First-principles data

CsAuS (Cmcm, no. 63), at 300 K
functional: r2SCAN+rVV10
cubic anharmonicity of the forces at classical thermal amplitudes as a percentage of the harmonic term: 24
4ph percentage of the scattering rate of heat-carrying modes: 19
wave-like tunneling share of κ<sub>L</sub> in percent: 7